| compound | space group | method | result |
|---|---|---|---|
| B2AsP | I-42d | r2SCAN meta-GGA | conventional cell volume (Z = 4) 202.1 Å³ |
| TaNb6 | I4/mmm | GFN1-xTB (tight binding) | conventional cell volume (14 atoms) 262.4 Å³ |
| NaCdO2 | R-3m | SevenNet-l3i5 (machine-learned potential) | conventional cell volume (hexagonal axes) 160.8 Å³; number of atoms in the cell 12 |
| CsRbMg2P2 | P4mm | DFT (PBEsol) | conventional cell volume 163.8 Å³; number of formula units Z 1; volume per atom 27.30 Å³ |
| BaAgI5Br | P1 | HSE12s | conventional cell volume (Z = 1) 384.6 Å³; volume per atom 48.08 Å³ |
| LiBiO2 | P4mm | MACE-MPA-0+D3(BJ) (machine-learned potential) | conventional cell volume (Z = 1) 57.48 Å³ |
| CsSn2Bi2 | I4/mmm | r2SCAN+rVV10 | conventional cell volume 387.5 Å³; number of formula units Z 2; volume per atom 38.75 Å³ |
| CuAgO2 | I4122 | HSE06 hybrid DFT | conventional cell volume 204.3 Å³; number of formula units Z 4 |
| Ga-jadeite (NaGaSi2O6) | - | DFT (PBE) | conventional cell volume (Z = 4) 436.1 Å³ |
| antifluorite Mg2Ge | - | r2SCAN meta-GGA | conventional cell volume (Z = 4) 256.6 Å³ |
| CdSiO3 | R-3c | r2SCAN meta-GGA | conventional cell volume (hexagonal axes, 30 atoms) 276.7 Å³ |
| half-Heusler LiMgAs | - | PET-OMAD-S (machine-learned potential) | conventional cell volume (12 atoms) 232.8 Å³ |
| Au5ZnSi | P4/mmm | r2SCAN meta-GGA | conventional cell volume (Z = 1) 119.8 Å³ |
| CoTiO3 | R-3 | MACE-MPA-0 (machine-learned potential) | conventional cell volume (hexagonal axes) 319.6 Å³; number of formula units Z 6 |
| SO2 | Fdd2 | DFT (PBEsol) | conventional cell volume 493.8 Å³; number of atoms in the cell 24 |
| CsKGeSeS2 | C2/m | r2SCAN+rVV10 | conventional cell volume 751.9 Å³; number of atoms in the cell 24 |
| BePdF4 | C2/c | r2SCAN meta-GGA | conventional cell volume (24 atoms) 311.3 Å³ |
| Li2MgCl2Br2 | Cmmm | r2SCAN meta-GGA | conventional cell volume 301.1 Å³; number of atoms in the cell 14 |
| MgZrN2 | R-3m | r2SCAN+rVV10 | conventional cell volume (hexagonal axes) 136.8 Å³; number of atoms in the cell 12 |
| Sn3Si2 | Cm | GFN1-xTB (tight binding) | conventional cell volume 567.1 Å³; number of atoms in the cell 20; volume per atom 28.35 Å³ |
| V2NbCu3 | P4/mmm | r2SCAN meta-GGA | conventional cell volume 79.05 Å³; number of formula units Z 1 |
| Ti4V2Co5Ir | Cm | DFT (PBEsol) | conventional cell volume (24 atoms) 306.5 Å³; volume per atom 12.77 Å³ |
| spinel FeCr2O4 | - | rev-vdW-DF2 | conventional cell volume 576.8 Å³; number of atoms in the cell 56 |
| Zr2V4Sn3C3 | C2/c | r2SCAN meta-GGA | conventional cell volume (Z = 4) 721.9 Å³ |